- Fe$_{4}$Co$_{5}$ (I4/mmm): DFT-PBEsol magnetic moment 19.13 μB/formula unit
- CoNiSn (P6$_{3}$/mmc): r2SCAN+rVV10 magnetic moment 0.00 μB/formula unit
- Ga$_{4}$SnSb$_{2}$Se (I$\bar{4}$2m): DFT-r2SCAN magnetic moment 0.00 μB/formula unit
- Y$_{2}$ZnCrO$_{6}$ (P2$_{1}$/c): DFT-r2SCAN (remark: another spin order may be lower) magnetic moment 2.0 μB/formula unit
- Sr2LaRuO6 (R-3): DFT-r2SCAN (remark: other calculations of this phase find no net moment) magnetic moment 3.0 μB/formula unit
- Y$_{3}$FeAl$_{5}$ (P$\bar{6}$2m): HISS (remark: not the ground state) magnetic moment 2.88 μB/formula unit
- Ti5MoPt2 (I4/mmm): DFT-r2SCAN magnetic moment 0.00 μB/formula unit
- MgNbCo$_{2}$ (Fm$\bar{3}$m): DFT-PBEsol (remark: other calculations of this phase find no net moment) magnetic moment 1.00 μB/formula unit
- Ba$_{2}$FeNbO$_{6}$ (P4/mmm): DFT-PBE (remark: other calculations of this phase find no net moment) magnetic moment 4.21 μB/formula unit
- Zn$_{3}$Ga$_{2}$Al (P6$_{3}$/mmc): DFT-r2SCAN magnetic moment 0.00 μB/formula unit
- CuPtF$_{6}$ (R$\bar{3}$): DFT-PBEsol (remark: another spin order may be lower) magnetic moment 1.00 μB/formula unit
- Cs$_{2}$Pb$_{2}$NpS$_{6}$ (C2/m): r2SCAN+rVV10 magnetic moment 0.00 μB/formula unit